Simulation summary

Crystal  Space group  Method  Result
ZnMnAl4Se8  C2  r2SCAN  average vibrational frequency of the zinc atoms 138 cm-1; average vibrational frequency of the manganese atoms 164 cm-1; average vibrational frequency of the aluminum atoms 312 cm-1; average vibrational frequency of the selenium atoms 148 cm-1
ordered K0.75Li0.25Br  R-3c  r²SCAN+rVV10  modulus of elasticity in shear 9 GPa; tensile modulus 23 GPa